[r²SCAN] Sc₂IrGa(103) slab [P4/mmm]: work function = 3.71 eV
[r²SCAN] LaGa2Al2 [I4/mmm], (001) surface, ending in half a plane of La over Ga: work function = 2.64 eV
[r²SCAN] TmNiGa₄(010) slab [Cmcm], terminated by 2 Ga over Ga: work function = 4.16 eV
[HSE06] Zr4S7Se, P substituting for S (site 3 of 3) in a sheet, 1 in 21 (remark: doubtful: the k-mesh, or the interpolation on it, may be too coarse): work function = 6.64 eV